tetragonal Ga4 Si1 (space group I4/m, no. 87) was studied in r²SCAN, where its theoretical electronic band gap equals 0.00 eV.
LaLuSe3 (space group Pnma) was studied in HSE, where its theoretical electronic band gap equals 2.03 eV.
Within r²SCAN, tetragonal Ba3 Cu2 Hg1 O10 Sr1 Tl2 (space group I4mm, no. 107) is found to have an atomic volume of 16.5 Å³ per atom.
Within r2SCAN + spin-orbit coupling, electrons in the conduction band of tetragonal Ag1 Au1 F4 (space group I4/mcm, no. 140) (remark: The undoped crystal's own electrons and holes change the coefficient by 10 μV/K or more up to 10¹⁸ per cm³ at 900 K, and the second set's often at heavier doping and lower temperature too. Those values hang on the gap, and on giving electrons and holes the same relaxation time. r2SCAN usually makes a gap too narrow. HSE06 gives these bands a gap of 2.66 eV) is found to have a Seebeck coefficient α for a doping density of 1e+18/cm³ at 900 K of -662 μV K⁻¹, a Seebeck coefficient α for a doping density of 1e+19/cm³ at 900 K of -594 μV K⁻¹, a Seebeck coefficient α for a doping density of 1e+20/cm³ at 900 K of -399 μV K⁻¹ and a Seebeck coefficient α for a doping density of 1e+21/cm³ at 900 K of -207 μV K⁻¹.
Within PET-OMAD-S (machine-learned potential), MgHfPtZn (space group P42/mmc) (+3.6% biaxial strain in the (001) plane) is found to have an atomic volume of 17.1 Å³ per atom.
Within r²SCAN, orthorhombic Pt1 Zn1 Zr1 (space group Cmcm, no. 63) is found to have a K0 of 162 GPa.
K2NiF4-type Ba₂SnO₄ (+2% [110] uniaxial strain, lateral dimensions fixed) was studied in GGA-PBEsol (remark: without LO-TO splitting), where its highest optical phonon frequency at Γ equals 568 cm-1.
The complex formed by C at the N position and a Ga interstitial in wurtzite GaN was studied in HSE (remark: shallow levels aren't counted), where its maximum stable charge equals 2 e and its q_min (most negative stable charge) equals 0 e.
Within r2SCAN+rVV10, monoclinic Ba5 Sr1 Te6 (space group C2/m, no. 12) is found to have a hull distance of 6 meV atom⁻¹, an energy of cohesion of 4.44 eV per atom, a density of 5.06 g/cm^3 and a SOC-corrected formation energy of -2.089 eV per atom.
A neutral Sb antisite on the Ga site (site 6 of 6) in triclinic Al1 Ga3 N2 Sb2 (space group P1, no. 1) (32 atoms/cell) was studied in r²SCAN (remark: doubtful: the result may have an error that comes from the set-up or the analysis), where its average outward breathing displacement of the defect's nearest neighbours equals 0.021 Å.
Within r²SCAN, cubic S8 Sc5 Zn1 (space group F4̄3m, no. 216) is found to have a zinc electric field gradient (Vzz) of 0.00 ×10²¹ V/m².
Within r2SCAN+rVV10, CoSi(100) on top of MgF₂(100) is found to have a shortest interfacial contact distance of 2.11 Å and a potential step due to the interface dipole of 0.01 eV.
Within r²SCAN, trigonal H6 Ir1 K2 Li1 (space group P3̄m1, no. 164) is found to have an atomic volume of 13.9 Å³ per atom.
monoclinic Ag1 Cl6 K1 Y1 (space group C2, no. 5) was studied in HSE, where its theoretical electronic band gap equals 1.62 eV.
Within r²SCAN, tetragonal Ce1 Ge2 Mn2 (space group I4/mmm, no. 139) is found to have a Fermi-level density of states of 0.43 per eV per atom.
CoAl(110)/Ti-terminated 211 MAX-type Ti₂AlC(0001) was studied in r2SCAN+rVV10, where its work of separation equals 4.74 J/m2, its min(W_sep, 2γ_metal) equals 4.74 J/m2, its Young contact angle θY equals 39 degrees and its interface distance d_int equals 2.28 Å.
Within r²SCAN, orthorhombic Cl8 Cu3 Os1 (space group C222, no. 21) is found to have an Os atomic magnetic moment μ(Os) of 0.86 μB.
Within r²SCAN, tetragonal Au1 Cu1 Ir1 (space group P4/nmm, no. 129) is found to have a stiffness coefficient c11 of 359 GPa, a stiffness coefficient c12 of 138 GPa, a stiffness coefficient c13 of 156 GPa, a stiffness coefficient c33 of 220 GPa, a stiffness coefficient c44 of 43.2 GPa and a stiffness coefficient c66 of 82.4 GPa.
orthorhombic Ga1 Ni1 Zn1 (space group Amm2, no. 38) was studied in r²SCAN, where its unit-cell edge length a equals 4.131 Å, its lattice constant b equals 5.159 Å, its unit-cell parameter c equals 8.306 Å, its density equals 7.272 g/cm^3 and its average nearest-neighbor distance equals 2.432 Å.
Within r²SCAN, cubic As6 Co7 Mg4 (space group Im3̄m, no. 229) is found to have a reflectance at 450 nm of 50 %, a reflectance at 550 nm of 52 %, a reflectance at 633 nm of 55 % and a reflectance at 650 nm of 56 %.
Within r2SCAN+rVV10, rhombohedral Cr1 S3 Si1 (space group R3̄, no. 148) (remark: without scattering by spins) is found to have a BTE-calculated LTC along the a axis at 300 K using r2SCAN of 47.22 W/m·K, a b-axis κl at T = 300 K obtained by solving the BTE with the r²SCAN functional of 47.22 W/m·K, a phonon thermal conductivity along the c axis at 300 K from r2SCAN Boltzmann transport calculations of 2.96 W/m·K, an isotopically pure average lattice thermal conductivity at 300 K (r2SCAN, BTE) of 33.12 W/m·K and a largest principal value of the lattice thermal conductivity tensor at 300 K from r²SCAN with van der Waals interactions of 47.2 W/m·K.
monoclinic Li1 O6 Os1 Sm2 (space group P2₁/c, no. 14) was studied in r2SCAN and HSE06, where its static dielectric constant ε0 equals 18.2.
The Mössbauer hyperfine parameters of 57Fe in orthorhombic Fe1 H5 Lu1 (space group Cmcm, no. 63) was studied in r²SCAN, where its Fe IS vs. α-Fe equals 0.07 mm/s, its quadrupole splitting (QS) at the Fe site equals 1.51 mm/s, its iron electric field gradient (Vzz) equals 8.89 ×10²¹ V/m² and its Fe quadrupolar asymmetry parameter ηQ equals 0.34.
Sr4Se3S (space group R-3m) was studied in r2SCAN+rVV10, where its band-gap shift per unit pressure equals -44.4 meV/GPa, its theoretical bandgap volume deformation potential αV equals 2.16 eV, its theoretical direct band gap deformation potential ∂Eg,dir/∂ln V equals 1.86 eV and its B equals 48.5 GPa.